1. Zn2MgY3 [#123]: r2SCAN ρ 4.80 g/cc
2. Ga3InO6 [#8]: r2SCAN ρ 6.12 g/cc, ΔE vs. competing phases 23 meV per atom, cohesive energy (E_coh) 4.80 eV atom⁻¹
3. Al4FeMn [#123]: r2SCAN ρ 4.54 g/cc, ΔE vs. competing phases 35 meV per atom, cohesive energy (E_coh) 3.93 eV atom⁻¹, density of states at the Fermi energy 0.21 per eV per atom
4. amorphous Ta60La24Al16 oxide: r2SCAN+rVV10 (remark: a learned potential made the glass) mass density 7.053 g/cc, elastic modulus (E) 95.974 GPa, mean coordination of the cations 6.094, average bond distance 2.125 angstrom, energy of formation -3.263 eV atom⁻¹
5. ZnMgCl4 [#82]: PBEsol ρ 2.301 g/cc, average distance from each atom to its closest neighbor 2.278 angstrom, average nearest-neighbor distance around Zn (CN = 4) 2.263 angstrom, average nearest-neighbor distance around Mg (CN = 4) 2.353 angstrom
6. GaZnAsS [#25]: r2SCAN ρ 4.75 g/cc, cohesive energy (E_coh) 3.23 eV atom⁻¹
7. low-temperature Al11Mn4: r2SCAN ρ 4.03 g/cc, ΔE vs. competing phases 8 meV per atom, cohesive energy (E_coh) 3.72 eV atom⁻¹, density of states at the Fermi energy 0.30 per eV per atom
8. VZr2Si2 [#127]: r2SCAN ρ 5.677 g/cc, average distance from each atom to its closest neighbor 2.554 angstrom, lattice constant a 6.671 angstrom, cell length c 3.807 angstrom, average nearest-neighbor distance at the 6-coordinate Zr site 2.750 angstrom
9. AlCuNd2O6 [#14]: r2SCAN ρ 7.12 g/cc, ΔE vs. competing phases 47 meV per atom
10. AlIn3Ba4 [#25]: r2SCAN ρ 4.70 g/cc
11. As26Si23Te51 glass: r2SCAN+rVV10 (remark: a learned potential made the glass) mass density 4.653 g/cc, elastic modulus (E) 19.593 GPa, average number of nearest neighbors per atom 2.757, average bond distance 2.542 angstrom, energy of formation 0.049 eV atom⁻¹
12. Tc [Pm-3n]: r2SCAN ρ 11.26 g/cc, cohesive energy (E_coh) 6.17 eV atom⁻¹, density of states at the Fermi energy 1.435 per eV per atom; vs measured: Tc (P63/mmc): density 11.5 g/cm³ (at STP), cohesive energy 6.73 eV per atom